First-principles data

formula  symmetry  functional  result  measured
silver iridium fluoride (AgIrF6)  R-3  DFT (r2SCAN)  formation energy relative to the convex hull 0.0 meV per atom; cohesion energy 3.51 eV per atom; theoretical density 5.92 g/cm3; formation energy with SOC -1.633 eV per atom  -
platinum chromium protactinium oxide (PtCrPaO6)  P-31c  DFT (r2SCAN)  formation energy relative to the convex hull 149 meV per atom; cohesion energy 5.86 eV per atom; theoretical density 9.06 g/cm3; formation energy with SOC -2.260 eV per atom  -
Na2CuF6  P21/c  DFT (r2SCAN)  formation energy relative to the convex hull 11 meV per atom; cohesion energy 3.38 eV per atom; theoretical density 3.25 g/cm3  -
AgF2  Cmce  DFT (r2SCAN)  formation energy relative to the convex hull 0.0 meV per atom; cohesion energy 2.87 eV per atom; theoretical density 5.79 g/cm3  AgF2 (Pbca): density = 5.942 g/cm³ (293 K)